First-principles data

When H<sub>2</sub>Mn [P4<sub>1</sub>2<sub>1</sub>2] is calculated with r²SCAN, the net moment per formula unit is 0.00 μB. We ran r²SCAN+rVV10 on Br<sub>3</sub>MgRb [P6<sub>3</sub>/mmc] and found that its total spin moment is 0.00 μB/formula unit. When Au<sub>3</sub>Mn [I4/mmm] is calculated with HSE06 (remark: other calculations of this phase find no net moment), the total magnetic moment per formula unit is 4.59 μB. We ran r²SCAN+rVV10 on GeRb<sub>2</sub>S<sub>3</sub> [C2/m] and found that its total magnetization per formula unit is 0.00 μ_B. When B2 MnRh is calculated with LDA (remark: other calculations of this phase find no net moment), the total magnetic moment is 4.07 μB/formula unit. We ran PBE0 on calcite LuBO3 [R-3c] and found that its total spin moment is 0.00 μB per formula unit. When Li2UW2O10 [P-1] is calculated with r²SCAN, the total moment μ<sub>tot</sub> is 0.00 μB per formula unit. We ran r²SCAN on IrK<sub>2</sub>O<sub>9</sub>Ta<sub>2</sub> [P-3m1] and found that its magnetic moment is 0.00 μB per formula unit. We ran r²SCAN on Ta3W2B4C3 [P-6m2] and found that its magnetic moment per formula unit is 0.00 μB. We ran rev-vdW-DF2 on Br<sub>2</sub>GeI [C2/m] and found that its magnetic moment is 0.00 μB/formula unit. We ran r²SCAN on B<sub>4</sub>MnTa [P6/mmm] and found that its magnetic moment is 2.90 μB/formula unit. We ran r²SCAN+U on Ba<sub>3</sub>Fe<sub>2</sub>O<sub>8</sub>Zr [P-3m1] and found that its magnetic moment is 0.00 μB per formula unit. We ran r²SCANh on wurtzite BAs [P63mc] and found that its total magnetic moment per formula unit is 0.00 μB. When F<sub>6</sub>PbTi [R-3m] is calculated with r²SCAN, the magnetic moment per formula unit is 0.00 μB. We ran HSE06 on PbVO3 [P21/m] (remark: other calculations of this phase find no net moment) and found that its net moment is 1.0 μB/formula unit. We ran r²SCAN+rVV10 on matlockite-type FISr and found that its total magnetic moment is 0.00 μB/formula unit. We ran r²SCAN on AgCa<sub>2</sub>O<sub>6</sub>W [P2<sub>1</sub>/c] and found that its magnetic moment is 0.00 μB per formula unit. When VNbO4 [P-4m2] is calculated with MGGAC (remark: another spin order may be lower), the net moment per formula unit is 2.00 μB. When Cu<sub>21</sub>IrMg<sub>14</sub>Rh<sub>6</sub> [R-3] is calculated with r²SCAN, the total moment μ<sub>tot</sub> is 0.00 μB per formula unit. When Y2Cr3O12 [C222] is calculated with r²SCAN, the net moment is 0.00 μB/formula unit. We ran r²SCAN on CoPt<sub>5</sub> [P-62m] (remark: another spin order may be lower) and found that its magnetic moment is 4.36 μB/formula unit. We ran PBEsol on CuO<sub>4</sub>S [Cmcm] (remark: other calculations of this phase find no net moment) and found that its magnetic moment is 1.00 μB/formula unit. We ran r²SCAN0 on Ca<sub>15</sub>O<sub>16</sub>Zn [P4<sub>2</sub>/nmc] and found that its magnetic moment per formula unit is 0.00 μB. When GeHfKNaO<sub>5</sub> [P2<sub>1</sub>] is calculated with r²SCAN+rVV10, the total spin moment per formula unit is 0.00 μB.